First-principles data

r²SCAN run on Ni3RhSi8 (space group Pm-3m) (remark: doubtful) finished: energy of mixing from NiSi2 and RhSi2 in the Fm-3m structure = -26.11 meV/atom